First-principles data

Q: What does r2SCAN+U give for CaMo(BO3)2 (C2/c)?
A: The magnetic moment per atom is 0.00 μB/atom.

Q: What does r2SCAN+U give for NiAl2O4 (Cm)?
A: The energy separation to the next valence band of the same spin is 0.04 eV.

Q: What does r2SCAN give for Y2Fe2Al2C (C2/m)?
A: The C44 is 60.9 GPa, the C55 is 60.7 GPa, the C66 is 89.2 GPa, the C15 is -2.5 GPa, the C25 is -4.1 GPa and the C35 is 16.2 GPa.

Q: What does r2SCAN give for Nd2O2Se (P-3m1)?
A: The single-axis rms displacement u_rms (Nd, 0 K) is 0.031 angstrom, the single-axis rms displacement u_rms (O, 0 K) is 0.056 angstrom and the single-axis rms displacement u_rms (Se, 0 K) is 0.040 angstrom.

Task: estimate the r2SCAN result for SrNiGa2Ge (I4mm).
Answer: crystallographic density Dx 6.27 g/cm³, energy above the convex hull of competing phases 50 meV atom⁻¹, E_coh per atom 3.70 eV atom⁻¹ and density of states at the Fermi energy 0.40 per eV per atom

Q: What does r2SCAN give for Hf2NiSn3 (R-3m)?
A: The cell volume per atom is 19.8 Å³/atom.

Task: estimate the r2SCAN result for Rh4BiSb12 (Im-3).
Answer: Rh 4d contribution to N(EF) in states per eV per Rh atom 0.13, Bi 6s contribution to N(EF) in states per eV per Bi atom 0.015, Bi 6p contribution to N(EF) in states per eV per Bi atom 1.40, Sb 5s contribution to N(EF) in states per eV per Sb atom 0.025 and Sb 5p contribution to N(EF) in states per eV per Sb atom 0.17

Task: estimate the r2SCAN result for Ti6GaC4 (Cmcm).
Answer: shear modulus 142 GPa and Young's modulus 344 GPa